{"compound": "Ge1 O8 Si3", "space_group": "No. 5", "method": "SevenNet-l3i5 (machine-learned potential)", "cell volume [Å³]": 370.3, "number of formula units Z": 2}
{"compound": "Hf2PtAl", "space_group": "Pmmm", "method": "r2SCAN", "cell volume (Z = 1) [Å³]": 72.15}
{"compound": "Lu4 O9 Sr3", "space_group": "No. 148", "method": "r²SCAN+rVV10", "cell volume (hexagonal axes) [Å³]": 731.0, "number of atoms in the cell": 48, "volume per atom [Å³]": 15.23}
{"compound": "Co1 Ni7 Si2", "space_group": "No. 139", "method": "PBEsol", "remark": "not the ground state", "cell volume [Å³]": 228.1, "number of formula units Z": 2}
{"compound": "AgZn2InSe4", "space_group": "Fmm2", "method": "r2SCAN", "cell volume [Å³]": 808.1, "number of atoms in the cell": 32, "volume per atom [Å³]": 25.25}
{"compound": "Ag1 As8 Cu3 Pt4", "space_group": "No. 164", "method": "r2SCAN", "cell volume [Å³]": 282.8, "number of formula units Z": 1}
{"compound": "Cr2MoCo5", "space_group": "Cmmm", "method": "PET-OMat-S (machine-learned potential)", "cell volume [Å³]": 180.1, "number of atoms in the cell": 16}
{"compound": "As3 Au4 P1 Sr4", "space_group": "No. 44", "method": "r2SCAN", "cell volume [Å³]": 625.1, "number of formula units Z": 2}